Calculated properties

cubic SnTiSr<sub>2</sub>O<sub>6</sub> in Fm-3m
functional: PBEsol
volume of the unit cell: 504.5 Å³
number of atoms in the cell: 40

orthorhombic CuGeO<sub>2</sub> in Cmc2<sub>1</sub>
functional: PBEsol
remark: doubtful: it relaxed to a cell whose proportions differ from the given one's by over 8%
conventional cell volume: 185.7 Å³
number of formula units Z: 4

monoclinic Hg<sub>3</sub>ZnCd<sub>6</sub>Se<sub>2</sub>Te<sub>8</sub> in Pm
functional: PET-MAD-S 1.6 (machine-learned potential)
cell volume: 666.0 Å³
number of formula units Z: 1
volume per atom: 33.30 Å³

tetragonal Cu<sub>2</sub>LaMg<sub>2</sub> in I4/mmm
functional: r2SCAN+SOC
cell volume V: 210.6 Å³
number of formula units Z: 2
volume per atom: 21.06 Å³

Pb4SnTeS4 in R3m
functional: HSE06+D3
unit cell volume (hexagonal axes, Z = 3): 787.8 Å³
volume per atom: 26.26 Å³

trigonal AlGaSeS in P3m1
functional: r2SCAN+D3(BJ)
unit cell volume: 92.30 Å³
number of atoms in the cell: 4

Zn2V4O9 in P-1
functional: r2SCAN+U
unit cell volume (Z = 2): 302.1 Å³

tetragonal AlFe<sub>4</sub> in I4/m
functional: r²SCAN
cell volume V (Z = 2): 121.7 Å³

AgCuRhTiO4 in P21/c
functional: r2SCAN+U
unit cell volume (Z = 8): 767.4 Å³

monoclinic AlIn<sub>7</sub>S<sub>8</sub> in Pm
functional: r2SCAN+rVV10
unit cell volume (16 atoms): 377.9 Å³

Y15Bi16NiO48 in P1
functional: r²SCAN
conventional cell volume: 1282 Å³
number of formula units Z: 1

Li3BiO3 in R-3
functional: r2SCAN+rVV10
cell volume V (hexagonal axes, Z = 6): 544.7 Å³

LaNiAs in P63/mmc
functional: TM
cell volume V (6 atoms): 120.0 Å³

tetragonal ZnMgLi<sub>2</sub>Sb<sub>2</sub> in I-42d
functional: rev-vdW-DF2
cell volume: 551.0 Å³
number of formula units Z: 4

Y2CN2O2 in P63/mmc
functional: MS2
cell volume: 194.0 Å³
number of atoms in the cell: 14

orthorhombic Cu<sub>3</sub>AgPd<sub>2</sub> in Fddd
functional: PBEsol
unit-cell volume: 641.8 Å³
number of atoms in the cell: 48